According to r²SCAN, trigonal SrPrIO6 in P-31c, #163 has a formation enthalpy of -1.98 eV/atom.